Within r2SCAN+D4, tetragonal S1 Ta2 [No. 129] is found to have a G of 66 GPa and a Young's modulus E of 161 GPa.